Within DFT-PBEsol, strontium zirconium trioxide (SrZrO3) [Imma] is found to have a cell volume (Z = 4) of 274.1 Å³.
Within vdW-DF-C09, ordered Zr0.5Ti0.5Ge [Cmmm] is found to have a volume of the unit cell of 139.1 Å³ and a number of atoms in the cell of 8.
Within AM05, PSN (Pb2ScNbO6) [Amm2] is found to have a unit cell volume (20 atoms) of 276.8 Å³.
Within DFT-r2SCAN, La2PtZn [P21/m] is found to have a unit-cell volume (8 atoms) of 211.0 Å³ and a volume per atom of 26.37 Å³.
Within HSE06+D3(BJ), Sr3Bi2O4Te2 [R-3m] is found to have a volume of the unit cell (hexagonal axes) of 678.5 Å³, a number of atoms in the cell of 33 and a volume per atom of 20.56 Å³.
In2Al2BAs5 [Cm] was studied in PET-OMat-S+D3(BJ) (machine-learned potential), where its cell volume equals 453.7 Å³ and its number of atoms in the cell equals 20.
Within MS1, Ag2SrCdCl6 [R3] is found to have a volume of the unit cell (hexagonal axes) of 806.3 Å³ and a number of atoms in the cell of 30.
PtAl3 [Cmcm] was studied in DFT-r2SCAN, where its unit cell volume equals 238.5 Å³, its number of atoms in the cell equals 16 and its volume per atom equals 14.91 Å³.
Within DFT-r2SCAN, RhPdAuSn [Pmmm] is found to have a conventional cell volume (Z = 1) of 65.56 Å³.
Within HSEsol, TlTaSe3 [Cmc21] is found to have a unit cell volume of 526.2 Å³, a number of formula units Z of 4 and a volume per atom of 26.31 Å³.
SnSiC2 [P63mc] was studied in DFT-r2SCAN, where its cell volume V equals 105.4 Å³, its number of formula units Z equals 2 and its volume per atom equals 13.17 Å³.
ordered CaZnSi0.25Ge0.75 [Imm2] was studied in PET-OMat-S (machine-learned potential), where its conventional cell volume equals 518.5 Å³ and its number of atoms in the cell equals 24.
Within MACE-MPA-0 (machine-learned potential), Hf2ZrGeO8 [Pmm2] is found to have a volume of the conventional unit cell of 134.5 Å³ and a number of formula units Z of 1.
Within DFT-HSE06, CdGe2O5 [P-1] is found to have a unit cell volume (Z = 2) of 181.1 Å³.
Within r2SCAN+rVV10, Rb6PdH2 [I4/mmm] is found to have a unit cell volume (Z = 2) of 878.6 Å³.
SnPb4SeTe4 [C2/m] was studied in DFT-PBEsol, where its cell volume V (Z = 2) equals 637.7 Å³.